triclinic YPSe2S2 (space group No. 2) / r²SCAN+rVV10 / P–S nearest-neighbor distance 2.07 Å / P–Se nearest-neighbor distance 2.16 Å / Y–S nearest-neighbor distance 2.80 Å
monoclinic CH3NH3PoI3 (space group No. 6) / r2SCAN / N–H nearest-neighbor distance 1.02 Å / H–C nearest-neighbor distance 1.09 Å / H–I nearest-neighbor distance 2.72 Å / Po–I nearest-neighbor distance 3.15 Å
cubic MgZr6In (space group No. 200) / r2SCAN / closest Zr–Zr contact distance 2.82 Å / Mg–Zr nearest-neighbor distance 3.16 Å / Zr–In nearest-neighbor distance 3.16 Å
orthorhombic Y3Sb2S (space group No. 71) / r²SCAN+rVV10 / Y–S nearest-neighbor distance 2.87 Å / Y–Sb nearest-neighbor distance 3.01 Å
trigonal V3ICl7 (space group No. 156) / r²SCAN+U+rVV10 / V–Cl nearest-neighbor distance 2.39 Å / V–I nearest-neighbor distance 2.79 Å
rhombohedral K2Pd2Tl (space group No. 166) / r²SCAN+rVV10 / Pd–Tl nearest-neighbor distance 2.72 Å / K–Pd nearest-neighbor distance 3.10 Å
cubic Tl6TaVS8 (space group No. 215) / r²SCAN+rVV10 / V–S nearest-neighbor distance 2.16 Å / Ta–S nearest-neighbor distance 2.28 Å / Tl–S nearest-neighbor distance 3.09 Å
rhombohedral TlBa2InI6 (space group No. 146) / r²SCAN+rVV10 / Ba–I nearest-neighbor distance 3.41 Å / In–I nearest-neighbor distance 3.45 Å / Tl–I nearest-neighbor distance 3.46 Å
LiSc2Te3 (space group Immm) / r²SCAN+rVV10 / Sc–Te nearest-neighbor distance 2.92 Å / Li–Te nearest-neighbor distance 2.93 Å
monoclinic Na2ScCrS4 (space group No. 10) / r2SCAN / Cr–S nearest-neighbor distance 2.47 Å / Sc–S nearest-neighbor distance 2.57 Å / Na–S nearest-neighbor distance 2.79 Å
TiTaMn2 (space group Fm-3m) / r2SCAN / Ta–Mn nearest-neighbor distance 2.61 Å / Ti–Mn nearest-neighbor distance 2.61 Å
Sr2Al3Si (space group Pmm2) / r2SCAN / Al–Si nearest-neighbor distance 2.48 Å / closest Al–Al contact distance 2.54 Å / Sr–Al nearest-neighbor distance 3.45 Å / Sr–Si nearest-neighbor distance 3.47 Å
C7H13N3O5 (space group P21) / r²SCAN+rVV10 / H–O nearest-neighbor distance 0.98 Å / C–H nearest-neighbor distance 1.08 Å / closest N–N contact distance 1.14 Å / C–O nearest-neighbor distance 1.39 Å
LaCu6In6 (space group Immm) / r2SCAN / closest Cu–Cu contact distance 2.70 Å / Cu–In nearest-neighbor distance 2.73 Å / La–In nearest-neighbor distance 3.14 Å
La8Sn5Bi (space group I-4) / r2SCAN / La–Sn nearest-neighbor distance 3.25 Å / La–Bi nearest-neighbor distance 3.30 Å
Tm2CrS4 (space group Pca21) / r2SCAN / Cr–S nearest-neighbor distance 2.43 Å / Tm–S nearest-neighbor distance 2.62 Å
tetragonal AgAu2Zn5 (space group No. 139) / r2SCAN / Au–Zn nearest-neighbor distance 2.68 Å / Ag–Zn nearest-neighbor distance 2.71 Å / closest Zn–Zn contact distance 2.71 Å
hexagonal Ti2PtCuGa2 (space group No. 187) / r2SCAN / Cu–Ga nearest-neighbor distance 2.47 Å / Pt–Ga nearest-neighbor distance 2.47 Å / closest Ti–Ti contact distance 2.80 Å
trigonal Ba3TeS2 (space group No. 164) / r²SCAN+rVV10 / Ba–S nearest-neighbor distance 3.23 Å / Ba–Te nearest-neighbor distance 3.44 Å
monoclinic C8H16Cl2S2Se (space group No. 15) / r²SCAN+rVV10 / C–H nearest-neighbor distance 1.09 Å / C–S nearest-neighbor distance 1.82 Å / Se–Cl nearest-neighbor distance 2.43 Å
trigonal MgMn2O8 (space group No. 164) / r²SCAN+rVV10 / Mn–O nearest-neighbor distance 1.57 Å / Mg–O nearest-neighbor distance 2.05 Å
TlAcCl (space group R-3m) / r²SCAN+rVV10 / closest Tl–Tl contact distance 3.01 Å / Ac–Cl nearest-neighbor distance 3.11 Å
orthorhombic MnCu14In (space group No. 38) / r2SCAN / closest Cu–Cu contact distance 2.48 Å / Cu–In nearest-neighbor distance 2.57 Å / Mn–Cu nearest-neighbor distance 2.58 Å
tetragonal K2AcRu2O7 (space group No. 139) / r2SCAN / Ru–O nearest-neighbor distance 1.82 Å / Ac–O nearest-neighbor distance 2.70 Å / K–O nearest-neighbor distance 2.72 Å